With hybrid DFT (HSE06), we obtain for CdB in R-3m, no. 166 a cell volume V (hexagonal axes) of 163.0 Å³ and a number of formula units Z of 6. With r2SCAN+rVV10, we obtain for C3H4F3NO in P2_1/c, no. 14 a cell volume V (48 atoms) of 471.4 Å³. Calculations on SmHf2Rh3 in P4/mmm, no. 123 with DFT (PBEsol) yield a cell volume V (6 atoms) of 108.9 Å³. With MACE-MPA-0 (machine-learned potential), we obtain for Ni3AuCu2Bi2 in Amm2, no. 38 a cell volume V (16 atoms) of 264.2 Å³ and a volume per atom of 16.51 Å³.